| Compound | Space group | System | Theory | Remark | Result |
|---|---|---|---|---|---|
| Al$_5$C$_3$N | P6$_3$mc, #186 | - | r2SCAN shifted to the HSE06 gap | - | computed absorption threshold measured from the band-gap energy 1.54 eV; energy at which direct absorption first reaches 10 per micrometre 4.14 eV; optical absorption coefficient for vertical transitions at a wavelength of 589 nm 0.00 per μm; ideal solar conversion efficiency of a 0.5 micron thick PV cell without phonon-assisted absorption 3.5 % |
| Pt$_2$Cu$_2$ZnGa$_2$ | C2/m, #12 | - | DFT-r2SCAN | metallic, and in good metals electrons carry most of the heat | ratio of bulk modulus to shear modulus 3.18; longitudinal sound velocity 4.26 km/s; transverse sound velocity 2.01 km/s; average sound velocity 2.26 km/s; Θ$_D$ 280 K; κ$_L$,min 0.80 W/m-K |
| Y$_2$Zn$_7$Al | P$\bar{4}$m2, #115 | - | DFT-r2SCAN | - | bare Drude plasma energy 5.86 eV; smallest principal Drude plasma energy ħω_p 5.38 eV; lowest-energy plasmon 13.24 eV; −ε′/ε″ (633 nm) 0.23; solar absorptance of an opaque sample 35 %; luminous transmittance of a 10 nm thick film 34 % |
| Ti$_5$S$_8$ | Cm, #8 | - | r2SCAN+rVV10 | - | computed monolayer band gap 0.00 eV |
| half-Heusler ErAuSn | F$\bar{4}$3m, #216 | electron carriers | r2SCAN + SOC | The undoped crystal's own electrons and holes change the coefficient by 10 μV/K or more up to 10²⁰ per cm³ at 300 K, up to 10²⁰ at 600 K and up to 10²⁰ at 900 K, and the second set's often at heavier doping and lower temperature too. Those values hang on the overlap, and on giving electrons and holes the same relaxation time. r2SCAN can close a real gap. In the DFT code and without spin-orbit coupling, HSE06 gives these bands a gap of 0.20 eV | maximum power factor divided by relaxation time at 600 K with a Seebeck coefficient magnitude of at least 100 μV/K 32 ×10¹⁰ W/(m K² s) |
| (01$\bar{1}$2) CaAg$_2$S$_2$ surface | P$\bar{3}$m1, #164 | - | DFT-r2SCAN | - | γ$_{surf}$ 0.50 J/m2 |
| TlY(AsO4)2 | I-4m2 | - | DFT-HSE06 | - | computed direct gap E$_g$^dir 3.32 eV; computed SOC-corrected band gap 3.32 eV; computed minimum direct band gap with spin-orbit coupling 3.34 eV |
| ZrRh2Zn | P4/mmm | - | DFT-r2SCAN | - | interband part of Im ε(ω) at a photon energy of 0.5 eV 32; interband part of Im ε(ω) at a photon energy of 0.75 eV 36; interband part of Im ε(ω) at a photon energy of 1 eV 30; interband part of Im ε(ω) at a photon energy of 1.25 eV 30; interband part of Im ε(ω) at a photon energy of 1.5 eV 30; interband part of Im ε(ω) at a photon energy of 2 eV 21 |